Computed values

- CaCr2Al10 [P4/nmm]: r²SCAN Cr 3d orbital occupancy per atom 5.4, centre of gravity of the occupied Cr 3d states with respect to the Fermi energy -1.85 eV, Al 3p orbital occupancy per atom 2.2, centre of gravity of the occupied Al 3p states with respect to the Fermi energy -3.79 eV